Calculated properties

r²SCAN+rVV10 predicts that LiSrSeCl (R-3m) has a unit cell volume (hexagonal axes) of 609.6 Å³, a number of formula units Z of 6 and a volume per atom of 25.40 Å³.
DFT-PBEsol predicts that Li (Fm-3m) has a unit cell volume of 80.42 Å³ and a number of atoms in the cell of 4.
DFT (LDA) gives MgZnHg2Te4 (I-42m) a unit cell volume of 503.8 Å³ and a number of formula units Z of 2.
DFT (r2SCAN) gives Y2Mn3Se3Br6 (R3c) a unit cell volume (hexagonal axes, Z = 6) of 2739 Å³ and a volume per atom of 32.61 Å³.
DFT (r2SCAN) gives SiGe (Fmmm) a unit cell volume (16 atoms) of 361.5 Å³.
DFT-PBEsol predicts that Pb3Hg2Se2Te3 (R3m) has a unit cell volume (hexagonal axes) of 865.1 Å³ and a number of formula units Z of 3.
DFT (r2SCAN) predicts that Cs2Cu2F7 (C2/m) has a unit cell volume (Z = 2) of 376.4 Å³.
DFT (r2SCAN) predicts that MgRhF7 (Imma) has a unit cell volume of 519.1 Å³ and a number of atoms in the cell of 36.
SevenNet-0 (machine-learned potential) predicts that SnGe3O8 (C2/m) has a unit cell volume (24 atoms) of 250.0 Å³ and a volume per atom of 10.42 Å³.
r²SCAN+D3(BJ)+SOC predicts that IrAl7 (Cmmm) has a unit cell volume of 236.7 Å³, a number of atoms in the cell of 16 and a volume per atom of 14.79 Å³.
vdW-DF-C09 predicts that Mg2AgAu (P4/mmm) has a unit cell volume of 70.57 Å³, a number of atoms in the cell of 4 and a volume per atom of 17.64 Å³.
DFT (r2SCAN) predicts that TiSiN2O (P21) has a unit cell volume of 140.7 Å³ and a number of atoms in the cell of 10.
MACE-MPA-0 (machine-learned potential) predicts that Sr2NbSnO6 (P4/m) has a unit cell volume (Z = 1) of 137.6 Å³ and a volume per atom of 13.76 Å³.
DFT-PBEsol predicts that MgRuCuSi (F-43m) has a unit cell volume of 207.9 Å³ and a number of formula units Z of 4.
DFT (r2SCAN) predicts that Ti2MoSi6 (C222) has a unit cell volume of 246.7 Å³ and a number of atoms in the cell of 18.
MS2 gives CsCl-type ZrCo a unit cell volume of 32.68 Å³ and a number of formula units Z of 1.